Simulation summary

BaB2O4 (space group R3c), electrons / HSE06 + spin-orbit coupling / Seebeck coefficient at 300 K (doping 1e+18 per cm³) -409 μV/K / Seebeck coefficient at 300 K (doping 1e+19 per cm³) -218 μV/K / Seebeck coefficient at 300 K (doping 1e+20 per cm³) -71 μV/K